According to DFT-r2SCAN, WCuAl2 (I4/mmm, tetragonal) has a conventional cell volume (Z = 2) of 113.4 Å³. At the SevenNet-0 (machine-learned potential) level, CuCo2S4 (copper cobalt sulfide) (Fd-3m, cubic) shows a conventional cell volume of 852.3 Å³ and a number of atoms in the cell of 56. According to DFT-HSE06, LaIr3 (R-3m) has a conventional cell volume (hexagonal axes) of 658.8 Å³, a number of atoms in the cell of 36 and a volume per atom of 18.30 Å³. At the r2SCAN+rVV10 level, V2B3 (Cmcm, orthorhombic) shows a conventional cell volume of 164.0 Å³ and a number of formula units Z of 4. According to vdW-DF3-opt2, Ni6BiSb (Cmmm, orthorhombic) has a conventional cell volume (16 atoms) of 211.4 Å³. According to DFT-PBEsol, TiWSi4 (Amm2) has a conventional cell volume (12 atoms) of 165.4 Å³. According to DFT-PBEsol, CsLiMgS2 (I-4m2, tetragonal) has a conventional cell volume (10 atoms) of 240.0 Å³. At the DFT-r2SCAN level, Rb2Cd17 (R-3m, rhombohedral) shows a conventional cell volume (hexagonal axes) of 1402 Å³, a number of atoms in the cell of 57 and a volume per atom of 24.59 Å³. At the EAM (force field) level, tetragonal CuZr2 (remark: doubtful: it relaxed to a cell whose proportions differ from the given one's by over 8%) shows a conventional cell volume of 110.5 Å³ and a number of formula units Z of 2. According to TPSS, wurtzite InN (P63mc) has a conventional cell volume (Z = 2) of 63.99 Å³ and a volume per atom of 16.00 Å³. According to DFT-r2SCAN, Ni2PdSb (Pmmn) has a conventional cell volume (Z = 2) of 110.5 Å³. According to GFN1-xTB (tight binding), NiNb2S5 (Cmcm) (remark: doubtful: it relaxed to a cell whose proportions differ from the given one's by over 8%) has a conventional cell volume of 523.2 Å³, a number of formula units Z of 4 and a volume per atom of 16.35 Å³. According to rVV10, MgYCu4 (F-43m, cubic) has a conventional cell volume of 384.1 Å³ and a number of formula units Z of 4. According to r2SCAN-L, RuCuAl3 (I4mm) has a conventional cell volume of 135.8 Å³ and a number of formula units Z of 2. At the DFT-PBE level, theta-Al2O3 (C2/m) shows a conventional cell volume of 193.0 Å³ and a number of atoms in the cell of 20. According to PET-MAD-S 1.6 (machine-learned potential), RbAu2PSe4 (I222) has a conventional cell volume of 468.2 Å³, a number of atoms in the cell of 16 and a volume per atom of 29.26 Å³. At the r2SCAN+U level, SnMoF6 (R-3, rhombohedral) shows a conventional cell volume (hexagonal axes) of 392.9 Å³ and a number of formula units Z of 3. At the PBE+D3(BJ) level, HfSSe (P3m1, trigonal) shows a conventional cell volume (3 atoms) of 68.56 Å³ and a volume per atom of 22.85 Å³. At the r2SCAN+rVV10+SOC level, TiTe (titanium(II) telluride) (P-6m2, hexagonal) shows a conventional cell volume (Z = 1) of 41.97 Å³. According to r2SCAN+rVV10, Ba4BiTe2Br (I4/mmm, tetragonal) has a conventional cell volume (Z = 2) of 684.3 Å³ and a volume per atom of 42.77 Å³. According to DFT-r2SCAN, MgGa3ZrN5 (R3m, rhombohedral) has a conventional cell volume (hexagonal axes, 30 atoms) of 345.6 Å³ and a volume per atom of 11.52 Å³. According to MACE-MPA-0 (machine-learned potential), Zr3In (P6_3/mmc, hexagonal) has a conventional cell volume of 180.0 Å³ and a number of formula units Z of 2. According to Tersoff (force field), Ge3Si7 (Cm, monoclinic) has a conventional cell volume of 415.3 Å³, a number of formula units Z of 2 and a volume per atom of 20.77 Å³. At the DFT-r2SCAN level, DyIrGe (Pnma, orthorhombic) shows a conventional cell volume of 222.5 Å³ and a number of formula units Z of 4. At the PET-MAD-S 1.6 (machine-learned potential) level, PdP2 (palladium diphosphide) (C2/c, monoclinic) shows a conventional cell volume of 202.0 Å³ and a number of formula units Z of 4. At the r2SCAN+rVV10 level, half-Heusler TiPtGe shows a conventional cell volume of 208.6 Å³, a number of atoms in the cell of 12 and a volume per atom of 17.38 Å³. According to DFT-r2SCAN, Be3Zr2O7 (P-42_1m, tetragonal) has a conventional cell volume of 220.6 Å³ and a number of formula units Z of 2. At the DFT-r2SCAN level, Hf6OsBi2 (P-62m, hexagonal) shows a conventional cell volume of 197.5 Å³ and a number of formula units Z of 1. At the vdW-DF3-opt2 level, Au2HgSiTe4 (I-42m) shows a conventional cell volume (16 atoms) of 503.2 Å³. At the r2SCAN+rVV10 level, HfSn3S6 (R3m, rhombohedral) shows a conventional cell volume (hexagonal axes, Z = 3) of 709.5 Å³ and a volume per atom of 23.65 Å³. At the PET-OMat-S (machine-learned potential) level, LiCd (P-6m2, hexagonal) shows a conventional cell volume of 40.20 Å³, a number of atoms in the cell of 2 and a volume per atom of 20.10 Å³. At the DFT-PBE level, LiHB2O4 (Pc, monoclinic) shows a conventional cell volume of 118.1 Å³, a number of atoms in the cell of 16 and a volume per atom of 7.380 Å³.